DFT results

Q: What does HISS give for the monoclinic CuMnBiSe3 (1 0 0) surface in P21/m (15.1 Å film) (remark: not the ground state)?
A: The max. atomic spin moment m_s is 4.593 Bohr magnetons.

Task: estimate the r2SCAN+U result for orthorhombic RbCe2Br7 in Cmmm.
Answer: energy above the hull (EAH) 50 meV atom⁻¹ and crystal density 3.85 g/cm^3

Task: estimate the DFT-r2SCAN result for Eu5SiO4Cl6 in C2/c.
Answer: magnetic moment 2.19 μ_B/atom

Q: What does DFT-PBEsol give for cubic MoSnO4 in P213 (+1.5% biaxial strain in the (001) plane)?
A: The minimum optical phonon frequency ω_min at the Γ point (imaginary modes negative) is 42.84 cm^-1, the ⟨ε_∞⟩ is 4.629 and the long-wavelength refractive index n_∞ averaged over polarisation directions is 2.152.

Q: What does DFT-r2SCAN give for CaLaCuGe in F-43m?
A: The ε″ (interband, 0.5 eV) is 49, the ε″ (interband, 0.75 eV) is 22, the ε″ (interband, 1 eV) is 15, the ε″ (interband, 1.25 eV) is 18, the ε″ (interband, 1.5 eV) is 25 and the ε″ (interband, 2 eV) is 14.

Task: estimate the DFT-r2SCAN result for the tetragonal PrOs4B4 (1 0 0) surface in P42/n (top layer B, then B and Os).
Answer: direction-averaged surface stress (tensile positive) -0.1 N/m

Task: estimate the DFT-r2SCAN result for tetragonal Sc5Ru3 in P4/mmm.
Answer: second-order elastic constant C11 226 GPa, second-order elastic constant C12 54.8 GPa, second-order elastic constant C13 58.3 GPa, second-order elastic constant C33 110 GPa, second-order elastic constant C44 42.0 GPa and second-order elastic constant C66 37.7 GPa

Q: What does DFT-r2SCAN give for monoclinic Ba3AuSi2 in P21/c?
A: The average Ba Bader charge is 1.10 e, the average Au Bader charge is -1.33 e and the average Si Bader charge is -0.99 e.

Task: estimate the r2SCAN+U result for monoclinic BaVWO6 in C2.
Answer: electric field gradient V_zz at Ba -6.99 ×10²¹ V/m², η_Q(Ba) 0.38, absolute value of eQV_zz/h at the barium nucleus 39.9 MHz, highest NQR transition frequency for Ba 20.4 MHz, electric field gradient V_zz at V 6.34 ×10²¹ V/m² and η_Q(V) 0.10

Q: What does DFT-PBEsol give for orthorhombic GeC in Ama2?
A: The atomic volume is 15.7 A^3/atom.

Task: estimate the DFT-r2SCAN result for tetragonal FeRuIr2 in I4/mmm.
Answer: calculated VBM–CBM gap 0.00 eV

Task: estimate the vdW-DF-C09 result for rhombohedral C in R-3m (+1.2% uniaxial strain along [0001]).
Answer: minimum optical phonon frequency ω_min at the Γ point (imaginary modes negative) 19.67 cm^-1

Q: What does DFT-r2SCAN give for the orthorhombic BaBi2O6 (0 1 0) surface in Fddd (top layer BaBi2O6, then BaBi2O6)?
A: The position of filled surface states above the valence band edge is 0.12 eV and the direction-averaged surface stress (tensile positive) is 0.5 N/m.

Q: What does r2SCAN+rVV10 give for rhombohedral Bi2SeS2 in R-3m?
A: The band center ε_3p − E_VBM of occupied S states is -2.30 eV.

Q: What does DFT (LDA) give for monoclinic SnSi3 in P2/m?
A: The calculated VBM–CBM gap is 0.00 eV.

Task: estimate the r2SCAN+U result for rhombohedral BaNi3(CO3)4 in R32.
Answer: hole eff. mass (ab plane) 2.7 m₀ and effective mass of holes in the c direction 5.1 m₀